[RPBE] GeSi3O8 [C2]: cell volume (24 atoms) = 380.8 Å³
[DFT-PBEsol] Mn2Co4In5Ga [I4/mmm]: conventional cell volume (24 atoms) = 352.5 Å³, volume per atom = 14.69 Å³
[MACE-MPA-0 (machine-learned potential)] L10 TiGa: cell volume V = 31.41 Å³, number of atoms in the cell = 2
[r²SCAN+rVV10] SrI2 [Pnma]: conventional cell volume = 507.7 Å³, number of formula units Z = 4
[DFT-HSE06] Cu2SiSeS2 [Cc]: cell volume V = 455.0 Å³, number of atoms in the cell = 24
[r²SCAN+rVV10] Tl2ZnCl2F2 [C2/m]: unit cell volume (Z = 2) = 297.4 Å³
[DFT-PBEsol] GaAlN2 [R-3m]: unit cell volume (hexagonal axes) = 212.3 Å³, number of atoms in the cell = 24
[GAM] InGaTe2 [Cm] (remark: doubtful: it relaxed to a cell whose proportions differ from the given one's by over 8%): volume of the conventional unit cell = 625.6 Å³, number of atoms in the cell = 16
[DFT-PBEsol] CaIn2P2 [R-3m]: unit cell volume (hexagonal axes) = 363.4 Å³, number of atoms in the cell = 15, volume per atom = 24.23 Å³
[optB86b-vdW] NiAs-type MoN [P63/mmc]: unit-cell volume = 39.78 Å³, number of atoms in the cell = 4, volume per atom = 9.946 Å³
[DFT-PBEsol] MoPtSi [Pnma]: volume of the conventional unit cell (12 atoms) = 171.0 Å³
[SevenNet-0 (machine-learned potential)] Li4Tl2Al2Se5S3 [P1]: volume of the unit cell = 392.6 Å³, number of formula units Z = 1, volume per atom = 24.54 Å³
[DFT-PBEsol] CsRb2Ag3Bi2 [R-3m]: unit cell volume (hexagonal axes) = 825.6 Å³, number of atoms in the cell = 24, volume per atom = 34.40 Å³
[DFT-PBE] Cd2HgSe3 [P3m1]: unit-cell volume (6 atoms) = 179.9 Å³
[PET-OMAD-S (machine-learned potential)] WO3 [Cmcm]: cell volume V = 223.3 Å³, number of atoms in the cell = 16
[AM05] orthorhombic alpha-CuSCN: cell volume = 513.3 Å³, number of atoms in the cell = 32, volume per atom = 16.04 Å³